Calculated properties

| Crystal | Space group | System | Method | Remark | Result |
|---|---|---|---|---|---|
| shirokshinite (KNaMg₂Si₄O₁₀F₂) | - | uniaxially strained by -4.5% along [100] | DFT-PBEsol | - | lowest optical-branch frequency at the BZ center (negative for an imaginary mode) 73.16 cm-1; direction-averaged optical dielectric constant 2.498; orientationally averaged refractive index in the long-wavelength limit 1.581 |
| potassium lithium zinc oxide KLiZnO₂ | C2/m | (001) slab | r²SCAN+rVV10 | - | surface ionization energy 3.11 eV |
| aluminum silicon germanium boron oxide glass (Si/(Al+Si+Ge+B) = 0.29, Ge/(Al+Si+Ge+B) = 0.18, B/(Al+Si+Ge+B) = 0.12) | - | - | DFT-r2SCAN | a learned potential made the glass | static dielectric constant ε0 6.029 |
| radium beryllium chloride RaBeCl₄ | Pnna | - | r²SCAN+rVV10 | - | calculated band-gap energy 6.16 eV |
| titanium ruthenium rhodium antimonide TiRuRhSb | I4̄m2 | - | DFT-r2SCAN | - | average Bader charge of Ti 1.44 e; average Bader charge of Ru -0.75 e; average Bader charge of Rh -0.81 e; average Bader charge of Sb 0.12 e |
| Ta₂O₃(TeO₃)₂ | P2₁/c | chlorine incorporated on the oxygen sublattice (Cl_O), crystallographic site 4e at (0.28, 0.07, 0.91), synthesis conditions most favoring the defect | r²SCAN with HSE06 band edges | further charges may be stable | formation energy in the +1 charge state with the Fermi level at the valence band maximum -1.96 eV; formation energy in the -1 charge state with the Fermi level at the valence band maximum 5.58 eV |
| C3H6KNO5 | P21/c | - | r²SCAN+rVV10 | - | bulk-to-shear modulus ratio 2.44; longitudinal sound velocity vL 4.66 km/s; shear-wave speed cs 2.40 km/s; Debye velocity 2.68 km/s; Debye temperature 375 K; glass limit of κ_lat 1.2 W m-1 K-1 |
| intermetallic La₃Rh₂InGa₂ | Amm2 | - | DFT-r2SCAN | - | density of states N(E) averaged over approximately EF ± 0.4 eV 0.771 states/eV per atom; highest Gamma-point phonon wavenumber of the calculated cell 185.4 cm-1 |
| nickel oxide NiO₂ | I4₁/amd | - | r²SCAN+rVV10 | - | density of states N(E) averaged over approximately EF ± 0.2 eV 0.572 states/eV per atom; total energy with respect to the P3̄m1 structure 233.2 meV per atom |
| gold gallium oxide AuGaO₂ | P6₃/mmc | - | DFT-r2SCAN | - | one-dimensional rms displacement of Au atoms at 0 K 0.031 Å; one-dimensional rms displacement of Ga atoms at 0 K 0.036 Å; one-dimensional rms displacement of O atoms at 0 K 0.050 Å |
| Au9In4 | P-43m | - | DFT-r2SCAN | - | average volume of gold atoms by Bader partitioning 20.1 Å³; average volume of indium atoms by Bader partitioning 16.3 Å³ |
| LiBa3SbO6 | R-3c | - | DFT-r2SCAN | - | calculated band-gap energy 3.93 eV |